rhombohedral Na₃LiBr₃Cl [R3m, No. 160] by PBE -> ε_s 4.3